Calculated properties

| compound | space group | case | experiment | theory | remark | result |
|---|---|---|---|---|---|---|
| TaNb14Ge | P4/mmm | - | - | DFT-r2SCAN | - | ρλ along the worst axis 7.43 ×10⁻¹⁶ Ω m² |
| Rb3Pa3US8 | R-3m | - | - | DFT-HSE06 | - | calculated VBM–CBM gap 0.00 eV |
| K5Se3 | I4/m | - | - | r2SCAN+rVV10 | - | E(VB) − E(VB−1) 0.00 eV |
| Ti4RhCo | P4/mmm | neutral point defect Rh_{Co}, supercell size: 24 atoms | - | optPBE-vdW | doubtful: the run may have ended in a false, metastable or unconverged electronic or spin state | net magnetic moment of the simulation cell (spin only) 0.001 Bohr magnetons; highest spin moment of any atom 0.001 Bohr magnetons |
| PbSnSe2 | P4/mmm | - | - | PET-OMAD-S (machine-learned potential) | without LO-TO splitting | highest phonon wavenumber at q = 0 (without LO–TO splitting) 93 cm^-1 |
| ordered In0.8Ga0.2As0.2Sb0.8 | Imm2 | ε_biax = +1.2% in the (001) plane | - | DFT-r2SCAN | - | min. optical phonon freq. at Γ (imag. as negative) 37.05 cm^-1 |
| LiLaGeO4 | Pbcn | - | - | DFT-r2SCAN | - | energy above the hull (EAH) 1 meV/atom; cohesive energy (E_coh) 5.66 eV atom⁻¹; mass per unit volume 5.44 g/cm³ |
| Ag(111) on HfSi(210) (FeB structure) | - | - | - | r2SCAN+rVV10 | - | reversible work per unit area to separate the interface into two free surfaces 2.13 J/m^2; work of adhesion Wad (at most 2γ_metal) 2.13 J/m^2; wetting angle 44 degrees; interface spacing 2.04 angstrom |
| ordered Mg0.5Zn0.5S | R3m | - | - | DFT-r2SCAN | - | n(Zn 3d) per atom summed over filled states 10; normalized first moment of the occupied Zn 3d projected density of states about the VBM -5.68 eV; n(S 3p) per atom summed over filled states 5.4; normalized first moment of the occupied S 3p projected density of states about the VBM -1.89 eV |
| ScCuGa2 | Cmcm | - | - | DFT-r2SCAN | - | shortest Cu–Ga bond length 2.50 angstrom; shortest Sc–Cu bond length 2.79 angstrom |
| BaNiZr2N4 | Cmcm | - | - | DFT-r2SCAN | - | plasma energy ħω_p 1.77 eV; rms band velocity at the Fermi level 3.63 ×10⁵ m/s; product of resistivity and mean free path 57.9 ×10⁻¹⁶ Ω m²; smallest intraband plasma frequency 0.71 eV; maximum plasma energy ħω_p 2.88 eV; ρλ along the most favorable axis 22.6 ×10⁻¹⁶ Ω m² |
| TiVFeCo | F-43m | ε_biax = -0.8% in the (001) plane | - | DFT-PBEsol | - | DOS within ~0.2 eV of EF 0.965 states/eV per atom; mean Fermi speed 2.340 10⁵ m/s; near-EF spin polarization 56.69 %; highest spin moment of any atom 1.024 Bohr magnetons; strain energy Es 1.639 meV/atom; avg. in-plane stress (+ = tension) -2.241 GPa |
| ZrN | P63/mmc | no spin | ZrN (fcc metal lattice, Fm-3m): formation enthalpy -365.3 kJ/mol (298 K) | DFT-r2SCAN | - | E_f -1.77 eV atom⁻¹ |
| FeCo4Ga | C2/m | - | - | r2SCAN+DMFT at 600 K with a fixed double counting | - | magnetic-ion contribution to the states at the poorer edge of the DMFT gap (0 if there is no gap or a wide band sets it) 0.00 %; mean persistent Fe moment (DMFT) 2.39 Bohr magnetons |
| ordered PtSe0.5S0.5 | P-4m2 | - | - | HSE06 + spin-orbit coupling | - | ratio of a-axis electrical conductivity to relaxation time at 900 K without doping 0.0025 ×10¹⁸ per Ω m s; intrinsic electrical conductivity in the c direction divided by the relaxation time at 900 K 0.0033 ×10¹⁸ per Ω m s |
| Zr3Tc2Ag | P4/mmm | - | - | r2SCAN+rVV10 | - | magnetization M 0.00 μ_B/atom |
| GeAsSe | C2/m | electron self-trapping | - | r2SCAN+rVV10 | no self-trapped carrier was found | trapping energy E_trap 0.00 eV |
| Co2NiGa3 | P4/mmm | - | - | DFT-r2SCAN | - | shortest Co–Ga bond length 2.47 angstrom; shortest Ni–Ga bond length 2.49 angstrom |
| KTaO3–LaAl0.25Ga0.75O3 heterointerface, strained to SrTiO3 (001) | - | - | - | a dielectric-dependent hybrid + spin-orbit coupling | - | valence band offset ΔEv (positive if lower in LaAl0.25Ga0.75O3) -0.227 eV; calculated Eg(KTaO3) 3.85 eV; calculated Eg(LaAl0.25Ga0.75O3) 5.95 eV |
| KSmP2S7 | P21/c | - | - | DFT-r2SCAN | - | C44 15.3 GPa; C55 12.7 GPa; C66 6.7 GPa; C15 -1.3 GPa; C25 2.0 GPa; C35 -0.1 GPa |
| LaPdAgGe2 | I-4m2 | - | - | DFT-r2SCAN | - | Vzz at the La nucleus 2.03 ×10²¹ V/m²; La-site field-gradient asymmetry parameter 0.00; magnitude of the La quadrupole coupling constant 10.1 MHz; highest zero-field quadrupole resonance frequency of the La nuclei 2.17 MHz; Vzz at the Ge nucleus 5.50 ×10²¹ V/m²; Ge-site field-gradient asymmetry parameter 0.10 |
| Cu5Al | Cmmm | - | - | DFT (LDA) | - | DOS within ~0.2 eV of EF 0.294 states/eV per atom |
| Cu2ZnSi0.125Sn0.875S4 | Pmn21 | random alloy | - | DFT-r2SCAN | - | mixing energy per atom (ΔE_mix) 3.4 meV/atom; Ω (regular solution model) 0.246 eV per shared site; mass per unit volume 4.54 g/cm³; relative volume of mixing ΔV_mix/V_Vegard 0.0 % |
| AgZnIn4 | P4/mmm | - | - | DFT-r2SCAN | - | plasma energy ħω_p 7.43 eV; rms band velocity at the Fermi level 12.0 ×10⁵ m/s; product of resistivity and mean free path 11.1 ×10⁻¹⁶ Ω m²; smallest intraband plasma frequency 7.10 eV; maximum plasma energy ħω_p 7.59 eV; ρλ along the most favorable axis 10.7 ×10⁻¹⁶ Ω m² |